Calculated properties

| Compound | Symmetry | System | Theory | Remark | Result |
|---|---|---|---|---|---|
| Hg2GeSe4 | I-4 | electrons | HSE06+SOC | - | Seebeck coefficient at 600 K and a carrier concentration of 1e+18 cm⁻³ -312 uV/K; Seebeck coefficient at 600 K and a carrier concentration of 1e+19 cm⁻³ -138 uV/K; Seebeck coefficient at 600 K and a carrier concentration of 1e+20 cm⁻³ -45 uV/K |
| Ca5Si2N6 | C2/c, No. 15 | valence-band holes | HSE06+SOC | - | Seebeck coefficient at 600 K and a carrier concentration of 1e+18 cm⁻³ 647 uV/K; Seebeck coefficient at 600 K and a carrier concentration of 1e+19 cm⁻³ 449 uV/K; Seebeck coefficient at 600 K and a carrier concentration of 1e+20 cm⁻³ 255 uV/K; Seebeck coefficient at 600 K and a carrier concentration of 1e+21 cm⁻³ 92 uV/K |
| double perovskite Sr2AlTaO6 | Fm-3m | electrons | HSE06+SOC | - | Seebeck coefficient at 600 K and a carrier concentration of 1e+18 cm⁻³ -654 uV/K; Seebeck coefficient at 600 K and a carrier concentration of 1e+19 cm⁻³ -456 uV/K; Seebeck coefficient at 600 K and a carrier concentration of 1e+20 cm⁻³ -265 uV/K; Seebeck coefficient at 600 K and a carrier concentration of 1e+21 cm⁻³ -114 uV/K |
| Na2ZnSi2O6 | Fdd2 | electrons | r2SCAN+SOC | - | Seebeck coefficient at 600 K and a carrier concentration of 1e+18 cm⁻³ -488 uV/K; Seebeck coefficient at 600 K and a carrier concentration of 1e+19 cm⁻³ -293 uV/K; Seebeck coefficient at 600 K and a carrier concentration of 1e+20 cm⁻³ -120 uV/K |
| Bi6O8S | R-3, No. 148 | n-type conduction | r2SCAN+SOC | - | Seebeck coefficient at 600 K and a carrier concentration of 1e+18 cm⁻³ -607 uV/K; Seebeck coefficient at 600 K and a carrier concentration of 1e+19 cm⁻³ -409 uV/K; Seebeck coefficient at 600 K and a carrier concentration of 1e+20 cm⁻³ -218 uV/K; Seebeck coefficient at 600 K and a carrier concentration of 1e+21 cm⁻³ -65 uV/K |
| InSiP3 | Pnma, No. 62 | valence-band holes | r2SCAN+SOC | The undoped crystal's own electrons and holes change the coefficient by 10 μV/K or more up to 10¹⁸ per cm³ at 300 K, up to 10¹⁹ at 600 K and up to 10²⁰ at 900 K, and the second set's often at heavier doping and lower temperature too. Those values, of which some even have their sign reversed, hang on the gap, and on giving electrons and holes the same relaxation time. r2SCAN usually makes a gap too narrow. HSE06 gives these bands a gap of 0.50 eV | Seebeck coefficient at 600 K and a carrier concentration of 1e+18 cm⁻³ -28 uV/K; Seebeck coefficient at 600 K and a carrier concentration of 1e+19 cm⁻³ 101 uV/K; Seebeck coefficient at 600 K and a carrier concentration of 1e+20 cm⁻³ 153 uV/K |
| HfTi2Ni3PdAs4 | Pm | holes | r2SCAN+SOC | The undoped crystal's own electrons and holes change the coefficient by 10 μV/K or more up to 10²⁰ per cm³ at 300 K, up to 10²¹ at 600 K and up to 10²¹ at 900 K, and the second set's often at heavier doping and lower temperature too. Those values, of which some even have their sign reversed, hang on the overlap, and on giving electrons and holes the same relaxation time. r2SCAN can close a real gap. HSE06 gives these bands no gap | Seebeck coefficient at 600 K and a carrier concentration of 1e+18 cm⁻³ -5 uV/K; Seebeck coefficient at 600 K and a carrier concentration of 1e+19 cm⁻³ -5 uV/K; Seebeck coefficient at 600 K and a carrier concentration of 1e+20 cm⁻³ 3 uV/K; Seebeck coefficient at 600 K and a carrier concentration of 1e+21 cm⁻³ 43 uV/K |
| Sr3Ga2N4 | Pnna | electrons | HSE06+SOC | - | Seebeck coefficient at 600 K and a carrier concentration of 1e+18 cm⁻³ -418 uV/K; Seebeck coefficient at 600 K and a carrier concentration of 1e+19 cm⁻³ -226 uV/K; Seebeck coefficient at 600 K and a carrier concentration of 1e+20 cm⁻³ -77 uV/K |